DFT results

BEEF-vdW run on Ga3AsTe3 [R3m] (remark: doubtful: it relaxed to a cell whose proportions differ from the given one's by over 8%) finished: unit cell volume (hexagonal axes, Z = 3) = 702.1 Å³, volume per atom = 33.43 Å³
r²SCAN run on Sc2Ni4Ga3 [Cmce] finished: conventional cell volume = 510.1 Å³, number of formula units Z = 4, volume per atom = 14.17 Å³
r2SCANh run on Ca8PtGe15O40 [Pm] finished: cell volume (64 atoms) = 690.6 Å³
MACE-MPA-0 (machine-learned potential) run on Ni2Al3 [I4/mmm] finished: unit cell volume = 126.5 Å³, number of atoms in the cell = 10